First-principles data

r2SCAN+rVV10 gives PuNpRb2S4 [P2/m] an n-type DOS effective mass of 6.2 m_e, an effective density of states at the conduction band edge at 300 K of 3.8e+20 cm^-3, an energy separation to the next conduction band of the same spin of 0.10 eV, a spin splitting between the conduction band edges of 0.80 eV, a hole effective mass mh* of 1.0 m_e and a hole DOS mass mdh of 1.4 m_e.